{"formula": "Li3Hg2Tl", "sg": "P4/mmm", "xc": "DFT (r2SCAN)", "electrons per atom (filled shells, Hg 5d)": 10, "band centre from the Fermi level (filled shells, Hg 5d) [eV]": -7.60, "electrons per atom (filled shells, Tl 6s)": 1.6, "band centre from the Fermi level (filled shells, Tl 6s) [eV]": -6.52, "electrons per atom (filled shells, Tl 6p)": 2.5, "band centre from the Fermi level (filled shells, Tl 6p) [eV]": -2.28}
{"formula": "InGa2As3", "sg": "#20", "xc": "SOGGA11-X", "calculated band gap [eV]": 2.35}
{"formula": "YMgGa3", "sg": "#63", "xc": "DFT (r2SCAN)", "interband ε2 (0.5 eV)": 40, "interband ε2 (0.75 eV)": 20, "interband ε2 (1 eV)": 19, "interband ε2 (1.25 eV)": 19, "interband ε2 (1.5 eV)": 18, "interband ε2 (2 eV)": 20}
{"formula": "BaCaAu2As2", "sg": "#58", "xc": "r2SCAN+rVV10", "shear modulus [GPa]": 34, "Young's modulus [GPa]": 86}
{"formula": "Li3NdSb2", "sg": "#164", "xc": "DFT (r2SCAN)", "bulk over shear modulus": 1.29, "longitudinal sound speed [km/s]": 4.26, "transverse sound speed [km/s]": 2.63, "mean sound speed [km/s]": 2.90, "Debye temperature [K]": 306, "minimum lattice thermal conductivity [W/(m K)]": 0.67}
{"formula": "YGaO3", "sg": "#15", "case": "(100) surface plane, Ga termination above O and 2 O, from the bulk band edges", "xc": "DFT (r2SCAN)", "surface ionization energy [eV]": 7.82}
{"formula": "AgSnAsS4", "sg": "#74", "xc": "DFT (r2SCAN)", "energy of formation [eV per atom]": -0.26}
{"formula": "CuSe6Br2", "sg": "P-1", "xc": "r2SCAN+rVV10", "electron density of states mass [m_e]": 5.9, "effective density of conduction states at 300 K [per cm³]": 3.6e+20, "distance to the next conduction band of its spin [eV]": 0.99, "hole mass [m_e]": 3.9, "hole density of states mass [m_e]": 8.7, "effective density of valence states at 300 K [per cm³]": 6.4e+20}
{"formula": "V3MoW", "sg": "#63", "xc": "DFT (r2SCAN)", "volume [Å³ per atom]": 14.1}
{"formula": "MnPSe3", "sg": "#148", "case": "at 600 K", "xc": "r2SCAN+rVV10", "lattice thermal conductivity within one 100 nm grain (a) [W/(m K)]": 1.7, "lattice thermal conductivity within one 100 nm grain (b) [W/(m K)]": 1.7, "lattice thermal conductivity within one 100 nm grain (c) [W/(m K)]": 0.35}
{"formula": "InF3", "sg": "R-3c", "case": "interstitial Cu", "xc": "r2SCAN with HSE06 band edges", "remark": "further charges may be stable", "unpaired electrons (charge +3)": 2, "unpaired electrons (charge +2)": 1, "unpaired electrons (charge +1)": 0.00}
{"formula": "La2CuGe", "sg": "#11", "xc": "DFT (r2SCAN)", "electrons per atom (filled shells, Ge 4s)": 1.4, "band centre from the Fermi level (filled shells, Ge 4s) [eV]": -8.28, "electrons per atom (filled shells, Ge 4p)": 3.1, "band centre from the Fermi level (filled shells, Ge 4p) [eV]": -1.97}
{"formula": "HfRuGa", "sg": "P-62m", "xc": "DFT (r2SCAN)", "unscreened plasma energy of free electrons [eV]": 3.42, "least unscreened plasma energy over polarisations [eV]": 3.26, "lowest plasmon [eV]": 18.78, "sunlight absorbed by an opaque piece [%]": 47, "daylight through a 10 nm film [%]": 28, "width of hyperbolic range [eV]": 0.00}
{"formula": "BaLa7Mg5Nb3O24", "sg": "#1", "xc": "HSE06, of the electrons alone, at long wavelengths", "birefringence": 0.051, "refractive index": 2.067}
{"formula": "TiPdAuGa", "sg": "F-43m", "xc": "DFT (r2SCAN)", "interband ε2 (0.5 eV)": 22, "interband ε2 (0.75 eV)": 35, "interband ε2 (1 eV)": 35, "interband ε2 (1.25 eV)": 20, "interband ε2 (1.5 eV)": 14, "interband ε2 (2 eV)": 13}
{"formula": "Ra3Ga2O5F2", "sg": "#139", "xc": "DFT (r2SCAN)", "density [g/cm³]": 8.28, "energy above competing phases [meV/atom]": 99, "cohesive energy [eV/atom]": 4.95}